DFT results

Compound & Theory & Remark & Result \\
\hline
In₀.₆₂₅Ga₀.₃₇₅As₀.₅₆₂₅P₀.₄₃₇₅/InP, coherently strained to (110)-oriented InP & HSE06 + SOC & - & E_c(InP) - E_c(In₀.₆₂₅Ga₀.₃₇₅As₀.₅₆₂₅P₀.₄₃₇₅) 0.194 eV; E_v(In₀.₆₂₅Ga₀.₃₇₅As₀.₅₆₂₅P₀.₄₃₇₅) - E_v(InP) 0.301 eV; calculated band gap E_g of In₀.₆₂₅Ga₀.₃₇₅As₀.₅₆₂₅P₀.₄₃₇₅ 0.889 eV; calculated band gap E_g of InP 1.384 eV \\
ZnO/MgₓZn₁₋ₓO (x = 0.125), coherently strained to (10−10)-oriented Al₀.₁₈₇₅Ga₀.₈₁₂₅N & HSE06 + SOC & - & E_c(Mg₀.₁₂₅Zn₀.₈₇₅O) - E_c(ZnO) 0.150 eV; calculated band gap E_g of ZnO 2.482 eV; calculated band gap E_g of Mg₀.₁₂₅Zn₀.₈₇₅O 2.749 eV \\
In₀.₁₂₅Al₀.₂₅Ga₀.₆₂₅N/InₓAl₁₋ₓN (x = 0.25), coherently strained to (10−10)-oriented GaN & HSE06 + SOC & - & E_c(In₀.₂₅Al₀.₇₅N) - E_c(In₀.₁₂₅Al₀.₂₅Ga₀.₆₂₅N) 0.175 eV; calculated band gap E_g of In₀.₁₂₅Al₀.₂₅Ga₀.₆₂₅N 3.23 eV \\
KTaₓNb₁₋ₓO₃ (x = 0.75)/KₓNa₁₋ₓTaO₃ (x = 0.5), coherently strained to (001)-oriented K₀.₅Na₀.₅TaO₃ & a dielectric-dependent hybrid + SOC & this method failed a lab check: barrier for electrons & E_c(K₀.₅Na₀.₅TaO₃) - E_c(KTa₀.₇₅Nb₀.₂₅O₃) 0.382 eV \\
MgₓZn₁₋ₓO (x = 0.1875)/ZnO, coherently strained to (10−10)-oriented GaN & HSE06 + SOC & - & E_c(ZnO) - E_c(Mg₀.₁₈₇₅Zn₀.₈₁₂₅O) -0.233 eV; calculated band gap E_g of Mg₀.₁₈₇₅Zn₀.₈₁₂₅O 2.847 eV; calculated band gap E_g of ZnO 2.475 eV \\
KₓAg₁₋ₓNbO₃ (x = 0.5)/LaGaₓSc₁₋ₓO₃ (x = 0.25), coherently strained to (001)-oriented K₀.₅Ag₀.₅NbO₃ & a dielectric-dependent hybrid + SOC & this method failed a lab check: barrier for electrons & E_c(LaGa₀.₂₅Sc₀.₇₅O₃) - E_c(K₀.₅Ag₀.₅NbO₃) 3.259 eV \\
AlAs₁₋ₓPₓ (x = 0.1875)/InₓAl₁₋ₓP (x = 0.125), coherently strained to (110)-oriented GaAs & HSE06 + SOC & - & E_c(In₀.₁₂₅Al₀.₈₇₅P) - E_c(AlAs₀.₈₁₂₅P₀.₁₈₇₅) -0.119 eV; E_v(AlAs₀.₈₁₂₅P₀.₁₈₇₅) - E_v(In₀.₁₂₅Al₀.₈₇₅P) 0.222 eV; calculated band gap E_g of AlAs₀.₈₁₂₅P₀.₁₈₇₅ 1.986 eV; calculated band gap E_g of In₀.₁₂₅Al₀.₈₇₅P 2.090 eV \\
In₀.₃₇₅Ga₀.₆₂₅As₀.₅₆₂₅Sb₀.₄₃₇₅/AlSb, coherently strained to (001)-oriented GaSb & HSE06 + SOC & - & E_c(AlSb) - E_c(In₀.₃₇₅Ga₀.₆₂₅As₀.₅₆₂₅Sb₀.₄₃₇₅) 1.014 eV; E_v(In₀.₃₇₅Ga₀.₆₂₅As₀.₅₆₂₅Sb₀.₄₃₇₅) - E_v(AlSb) 0.225 eV; calculated band gap E_g of In₀.₃₇₅Ga₀.₆₂₅As₀.₅₆₂₅Sb₀.₄₃₇₅ 0.216 eV; calculated band gap E_g of AlSb 1.456 eV \\